- chalcopyrite cadmium tin diarsenide (space group I-42d), As monovacancy, growth conditions giving the lowest defect formation energy: r2SCAN+rVV10 with HSE06 band edges (remark: further charges may be stable) defect formation energy with EF halfway between the VBM and CBM 1.60 eV
- tetragonal Sn₂ZnBeAs₄ (space group I-4), Li substituting for Be, growth conditions giving the lowest defect formation energy: r2SCAN with HSE06 band edges defect formation energy with EF halfway between the VBM and CBM 0.33 eV
- triclinic AgP₁₅ (space group P-1), Si substituting for P, Wyckoff position 2i (0.37, 0.55, 0.63), at the chemical potential limit that most favours the defect: r2SCAN+rVV10 with HSE06 band edges defect formation energy with EF halfway between the VBM and CBM 0.95 eV
- BaInGaF6 (space group P3m1), Sn on In's site, in the growth that favours it most: r2SCAN with HSE06 band edges (remark: further charges may be stable) defect formation energy with EF halfway between the VBM and CBM 1.11 eV
- triclinic NaP₁₅ (space group P-1), S substituting for P, Wyckoff position 2i (0.11, 0.91, 0.35), at the chemical potential limit that most favours the defect: r2SCAN+rVV10 with HSE06 band edges defect formation energy with EF halfway between the VBM and CBM 0.66 eV
- monoclinic Ga₃ScN₄ (space group Cm), C substituting for N, 2a (0.31, 0, 0.3), allowed μi giving the lowest defect ΔHf: r2SCAN with HSE06 band edges defect formation energy with EF halfway between the VBM and CBM 1.75 eV
- rhombohedral K₃B₆O₁₀Br (space group R3m), O monovacancy, 3a (0, 0, 0.66), allowed μi giving the lowest defect ΔHf: r2SCAN with HSE06 band edges (remark: further charges may be stable) defect formation energy with EF halfway between the VBM and CBM 3.06 eV
- triclinic C₁₆H₁₃ClO₂S (space group P-1), N substituting for O, 2i, frac. coords. 0.16 0.33 0.49, atomic μ fixed by the host's decomposition phases: r2SCAN+rVV10 with HSE06 band edges (remark: further charges may be stable) defect formation energy with EF halfway between the VBM and CBM 1.54 eV
- rhombohedral VCu₃Te₃S (space group R3m), Pm substituting for Cu, growth conditions giving the lowest defect formation energy: r2SCAN with HSE06 band edges (remark: further charges may be stable) defect formation energy with EF halfway between the VBM and CBM 2.82 eV
- monoclinic Ag₄K₂S₃ (space group C2/m), Sr substituting for Ag, Wyckoff position 4i (0.48, 0, 0.87), at the chemical potential limit that most favours the defect: r2SCAN with HSE06 band edges defect formation energy with EF halfway between the VBM and CBM 1.46 eV
- tetragonal ZnCs₃H₅ (space group I4/mcm), interstitial Zn, host decomposition products as atomic reservoirs: r2SCAN with HSE06 band edges (remark: further charges may be stable) defect formation energy with EF halfway between the VBM and CBM 1.93 eV
- monoclinic Ga₂Na₈O₇ (space group P2₁/c), F substituting for O, 4e site, x = 0.04, y = 0.65, z = 0.61, in the growth limit that most favours the defect: r2SCAN with HSE06 band edges (remark: further charges may be stable) defect formation energy with EF halfway between the VBM and CBM -0.04 eV